Formula  Symmetry  Method  Result
CuBa5C2O2  Pm  r2SCAN  volume of the conventional unit cell (60 atoms) 1753 Å³
K2Cu3US5  Cmcm  r²SCAN+rVV10  volume of the conventional unit cell 943.8 Å³; number of atoms in the cell 44
Ag4Te  I4/m  r2SCAN  volume of the conventional unit cell (10 atoms) 198.2 Å³
MnPd5Si  P4/mmm  r2SCAN  volume of the conventional unit cell 105.3 Å³; number of formula units Z 1
LaMg3  Fm-3m  PBE  volume of the conventional unit cell 423.4 Å³; number of formula units Z 4; volume per atom 26.46 Å³
InGaPSb  Pm  PBE+D4  volume of the conventional unit cell 217.6 Å³; number of formula units Z 2; volume per atom 27.20 Å³
HfCuKS3  Cmcm  r²SCAN+rVV10  volume of the conventional unit cell (Z = 4) 499.9 Å³
SnPtS  Pmn21  PBE  volume of the conventional unit cell (6 atoms) 123.7 Å³
Mn4P3  C2/m  PET-OMat-S (machine-learned potential)  volume of the conventional unit cell 336.6 Å³; number of formula units Z 4
Pd5GaP  P4/mmm  r²SCAN+rVV10  volume of the conventional unit cell 102.1 Å³; number of atoms in the cell 7
rock salt InN  Fm-3m  r2SCAN  volume of the conventional unit cell 100.9 Å³; number of atoms in the cell 8
MoCs2OF5  I4mm  r2SCAN  volume of the conventional unit cell (18 atoms) 380.5 Å³; volume per atom 21.14 Å³